First-principles data

| Compound | Symmetry | Functional | Result |
|---|---|---|---|
| AlIn2Sb3 | #156 | PET-OMat-S (machine-learned potential) | conventional cell volume 206.0 Å³; number of atoms in the cell 6 |
| AlPd6Se2 | #107 | r²SCAN | unit-cell volume 305.3 Å³; number of atoms in the cell 18; volume per atom 16.96 Å³ |
| CuMgO2 | #38 | PBE | volume of the unit cell (24 atoms) 230.1 Å³ |
| Rb4SSe | #123 | r2SCAN+D4 | unit-cell volume 245.0 Å³; number of formula units Z 1 |